DFT results

amorphous Zr₂₉Hf₃.₅La₂.₁O₆₀.₂N₅.₂ | r²SCAN+rVV10 (remark: a learned potential made the glass) | mass per unit volume 5.889 g/cm^3 | Young modulus 125 GPa | ⟨CN_cation⟩ 6.44 | average bond length d_avg 2.160 Å | ΔE_form -3.49 eV/atom
Mn₃Cr₃Sn₂O₁₆ (Cm, No. 8) | r²SCAN+U | electron DOS effective mass 7.3 m0 | effective density of states for electrons at T = 300 K 4.9e+20 per cm³ | energy difference from the first conduction band to the next with the same spin 0.00 eV | exchange splitting between the conduction band minima of the two spin channels 1.55 eV | valence-band hole effective mass 3.0 m0 | hole DOS effective mass 1.9 m0
stannite Cu₂CdGeSe₄ | GGA-PBEsol | volume per atom 22.6 Å³ per atom
AuSe₂Br₆ (P-1, No. 2) | r²SCAN+rVV10 | hole effective mass at 13 degrees from the crystallographic c direction 0.86 m0 | hole effective mass at 26° from [110] 1.3 m0 | hole effective mass at 28° from [1−10] 11 m0
Fe3SnGe, (10-11) film, about 8 Å thick (on the ordered crystal's own axes), with Os for the outermost Fe | BLYP | work function 4.10 eV
Ni₆Ga₄AlSi (I4/mmm, No. 139) | GGA-PBEsol | formation enthalpy -0.48 eV/atom
Cd2Ta2O7 (Fd-3m), electrons | HSE06+SOC | Seebeck coefficient S at T = 600 K and doping concentration 1e+18 cm⁻³ -450 μV K⁻¹ | Seebeck coefficient S at T = 600 K and doping concentration 1e+19 cm⁻³ -256 μV K⁻¹ | Seebeck coefficient S at T = 600 K and doping concentration 1e+20 cm⁻³ -96 μV K⁻¹
Mg₃P₂ (Ia-3, No. 206), Ni_Mg defect | r²SCAN with HSE06 band edges (remark: further charges may be stable) | unpaired electron number in the q = +1 state 3 | unpaired electron number in the q = 0 state 2 | unpaired electron number in the q = -1 state 1
Ba₂InPaS₆ (P2₁/c, No. 14) | r²SCAN+rVV10 | magnitude of e²qQ/h at the In site 23.8 MHz | highest NQR transition frequency for In 3.97 MHz | EFG tensor eigenvalue V_zz for Pa 2.72 ×10²¹ V/m² | EFG asymmetry (Pa) 0.44
Ir(111) on PbWO4(001) (scheelite structure) | r²SCAN+rVV10 | interface spacing 2.14 Å
TbTaO4 (C2/c), interstitial O | HSE06 (remark: 4f levels left out) | (0/2+) defect level above the top of the valence band 0.82 eV | (0/2+) defect level below the bottom of the conduction band 4.88 eV | (2-/0) defect level above the top of the valence band 2.83 eV | (2-/0) defect level below the bottom of the conduction band 2.88 eV
Cs₂KMoF₆ (Fm-3m, No. 225) | HSE06 | total magnetic moment per atom 0.30 μB/atom
CuAlTe2 (I-42d), holes | HSE06+SOC | largest ratio of power factor to scattering time at 600 K with a thermopower of at least 100 μV/K in magnitude 19 ×10¹⁰ W/(m K² s)
AgWAsO₆ (P-31c, No. 163) | HSE06 | calculated direct band gap 1.75 eV | calculated band gap with SOC 1.52 eV | calculated spin-orbit-corrected direct band-gap energy 1.70 eV
zinc-blende InAs, Si_In defect | a hydrogen-like model (on r²SCAN+rVV10's band mass) (remark: a hydrogen-like estimate) | E_C − E_D (HSE06) 0.00 eV | deepest defect level from the nearest band edge (HSE06) 0.00 eV
R-phase BiFeO₃ | r²SCAN | calculated direct band gap 1.95 eV